Computed values

Formula  Space group  Theory  Effective mass of electrons [mₑ]
CuNiV4O12 (copper nickel vanadium oxide)  C2  r2SCAN+U  8.60